Calculated properties

At the PET-OMAD-S (machine-learned potential) level, Ba$_2$O$_6$TiZr (P4mm, tetragonal) shows a unit cell volume of 136.3 Å³, a number of formula units Z of 1 and a volume per atom of 13.63 Å³. According to DFT (r2SCAN), Be$_2$Co$_3$IrTi$_2$ (Pn$\bar{3}$m, cubic) has a unit cell volume (16 atoms) of 183.2 Å³ and a volume per atom of 11.45 Å³. According to MACE-MPA-0 (machine-learned potential), SrTa$_2$O$_6$ (strontium metatantalate) (C2/m, monoclinic) has a conventional cell volume (18 atoms) of 272.0 Å³. According to optB88-vdW, MgO$_2$Sn (Imma, orthorhombic) has a unit cell volume (Z = 4) of 283.2 Å³ and a volume per atom of 17.70 Å³. According to DFT-PBE, hexagonal Li3Sb (P63/mmc) has a volume of the unit cell (8 atoms) of 158.0 Å³. According to DFT (LDA), Al$_2$CuTi$_3$ (P4/mmm, tetragonal) has a unit cell volume of 87.68 Å³ and a number of formula units Z of 1. At the DFT (r2SCAN) level, ZrTa2Ru2 (Cmcm) shows a volume of the conventional unit cell of 336.2 Å³, a number of formula units Z of 4 and a volume per atom of 16.81 Å³. At the PET-MAD-S 1.6 (machine-learned potential) level, Pb$_6$S$_2$SeTe$_3$ (Amm2, orthorhombic) shows a volume of the unit cell of 759.8 Å³, a number of formula units Z of 2 and a volume per atom of 31.66 Å³. At the HSE06+D3 level, CdI$_6$Sr$_2$ (P$\bar{3}$1m, trigonal) shows a conventional cell volume (Z = 1) of 398.1 Å³. According to DFT (LDA), HfTiZn$_2$ (Fm$\bar{3}$m, cubic) has a unit cell volume of 248.9 Å³, a number of formula units Z of 4 and a volume per atom of 15.56 Å³. At the DFT (r2SCAN) level, Au$_2$PtZn$_3$ (C2/c, monoclinic) shows a cell volume (Z = 4) of 366.5 Å³. At the DFT (r2SCAN) level, ScCo3B2 (P6/mmm) shows a volume of the conventional unit cell of 60.36 Å³ and a number of formula units Z of 1. According to hybrid DFT (HSE06), O$_2$SbSc$_2$ (I4/mmm, tetragonal) has a unit cell volume of 164.9 Å³ and a number of formula units Z of 2. At the DFT-PBE level, Cu$_5$Ni (P4/mmm, tetragonal) shows a unit cell volume of 70.69 Å³, a number of atoms in the cell of 6 and a volume per atom of 11.78 Å³. At the DFT (r2SCAN) level, Al$_7$Cu$_2$Zr$_3$ (R$\bar{3}$m, rhombohedral) shows a unit cell volume (hexagonal axes) of 590.0 Å³ and a number of formula units Z of 3. According to hybrid DFT (HSE06), Ca2MgRh2 (Immm) has a volume of the unit cell (Z = 2) of 213.2 Å³. According to r2SCAN+D3(BJ), As$_2$Ba$_3$O$_8$ (R$\bar{3}$m, rhombohedral) has a volume of the conventional unit cell (hexagonal axes, Z = 3) of 608.8 Å³. According to PET-OMat-S (machine-learned potential), Zr2FeCu3 (R-3m) has a unit cell volume (hexagonal axes, Z = 3) of 266.1 Å³ and a volume per atom of 14.79 Å³. At the DFT-PBEsol level, AlGaP2Te4Se4 (P1) shows a volume of the conventional unit cell (12 atoms) of 338.9 Å³. At the DFT-PBEsol level, PtNi3SiGe3 (Pm) shows a unit cell volume of 108.9 Å³, a number of formula units Z of 1 and a volume per atom of 13.61 Å³. According to DFT (LDA), MoSSe (P$\bar{6}$m2, hexagonal) has a volume of the unit cell of 109.1 Å³, a number of atoms in the cell of 6 and a volume per atom of 18.19 Å³. At the DFT-PBE level, Pb2Sn2S3Se (Pm) shows a volume of the unit cell of 219.0 Å³ and a number of formula units Z of 1. At the PET-OMat-S (machine-learned potential) level, N$_2$TaV (P$\bar{6}$, hexagonal) shows a cell volume V of 127.1 Å³ and a number of formula units Z of 3. According to PBE+D3(BJ), GeSe2 (P42/nmc) has a volume of the conventional unit cell of 150.5 Å³ and a number of formula units Z of 2.